When the (111) surface of Dy2Rh6B (Fm-3m) is calculated with RPA, on RPBE's structures, the RPA adsorption energy of H is -0.95 eV, the CO adsorption energy (RPA) is -1.92 eV and the E$_{ads}$(H) − E$_{ads}$(CO) (RPA) is 0.97 eV.